Calculated properties

Sr(N3)Br (P21/m) by r²SCAN -> unit cell volume 182.6 Å³, number of atoms in the cell 10
monoclinic AgCo6Nb3W3 (No. 8) by r²SCAN -> unit cell volume 351.8 Å³, number of formula units Z 2
CaCuO2 (Cmmm) by r2SCAN+U+rVV10 -> unit cell volume 185.8 Å³, number of formula units Z 4
tetragonal PtTa (No. 129) by EAM (force field) (remark: doubtful: it relaxed to a cell whose proportions differ from the given one's by over 8%) -> unit cell volume (4 atoms) 68.67 Å³, volume per atom 17.17 Å³
trigonal LiLuTe2 (No. 164) by HSE -> unit cell volume 110.7 Å³, number of formula units Z 1
tetragonal Cu2Pt3W (No. 123) by GGA-PBEsol -> unit cell volume (6 atoms) 83.25 Å³
orthorhombic BaGe4LaNi2Ru2 (No. 21) by r²SCAN -> unit cell volume (Z = 2) 385.5 Å³
Sc4FeCo (P4/mmm) by GGA-PBEsol -> unit cell volume 109.0 Å³, number of atoms in the cell 6